r²SCAN gives Hf3ZnB4 (space group P-6m2) a formation enthalpy of -0.80 eV per atom.
PBE gives CaAl2Ge2 (space group P-3m1) a formation enthalpy of -0.41 eV per atom.
PBE predicts that the terbium niobium oxide Tb₄Nb₂O₁₁ (space group #8) has a formation enthalpy of -3.23 eV per atom.
r2SCAN+D4 predicts that NbNBr2 (space group Cmcm) has a formation enthalpy of -1.04 eV per atom.